{"formula": "rhombohedral CoAl₆", "sg": "No. 166", "xc": "r²SCAN", "atomic volume [Å³ per atom]": 14.8}
{"formula": "orthorhombic Sr₂ScAlO₅", "sg": "No. 46", "xc": "r²SCAN", "atomic volume [Å³ per atom]": 13.7}
{"formula": "tetragonal BaPt₂In₂", "sg": "No. 139", "xc": "r²SCAN+rVV10", "atomic volume [Å³ per atom]": 23.9}
{"formula": "Ba7SrPb6Ti2O24", "sg": "R32", "xc": "HSE", "atomic volume [Å³ per atom]": 14.7}
{"formula": "monoclinic WAl₄", "sg": "No. 8", "xc": "r²SCANh", "atomic volume [Å³ per atom]": 15.8}
{"formula": "YRhSn", "sg": "P-62m", "xc": "r²SCAN", "atomic volume [Å³ per atom]": 20.9}
{"formula": "orthorhombic CaMgMn₄O₁₀", "sg": "No. 38", "xc": "MACE-MPA-0 (machine-learned potential)", "remark": "not the ground state", "atomic volume [Å³ per atom]": 13.7}
{"formula": "VSTe", "sg": "P2/m", "xc": "r²SCAN+rVV10", "atomic volume [Å³ per atom]": 21.7}